First-principles data

crystal & symmetry & case & theory & result \\
\hline
K2HoYTe4 & P2/m & - & r²SCAN+rVV10 & energy separation between the two highest valence bands 0.00 eV \\
wolframite InTaO4 & P2/c & temperature: 300, mass of: Ta, mass: 92.9 & Boltzmann equation in r²SCAN, with Ta's mass set to 92.9 & κl,avg (300 K, BTE, r2SCAN, mass of one element modified) 12.25 W/m-K; largest eigenvalue of κ_lat (r2SCAN, phonon BTE, T = 300 K, one element's mass altered) 15.18 W/m-K; lattice thermal conductivity along the least conductive direction at 300 K (BTE, r2SCAN, one element's atomic mass modified) 9.09 W/m-K; ratio of κph along the most conductive direction to that along the least conductive at 300 K with one element assigned a different mass (Boltzmann transport, r²SCAN meta-GGA) 1.67; mean phonon thermal conductivity of the isotopically pure crystal at 300 K from the Boltzmann transport equation in r2SCAN, with the mass of one element altered 12.26 W/m-K; mean phonon Γ/ω at 300 K (r2SCAN BTE, atomic mass of one species altered) 1.45 % \\
Al4Sb2O9 & Pbam & - & DFT (r2SCAN) & shear modulus 80.6 GPa; Young's modulus (Y) 199 GPa; Poisson's ratio 0.23; density 4.68 g cm⁻³; modulus of hydrostatic compression 124 GPa; universal elastic anisotropy (AU) 0.31 \\
Zr2TaRu6Sn3 & Cmmm & - & hybrid DFT (HSE06) & computed band gap Eg 0.00 eV \\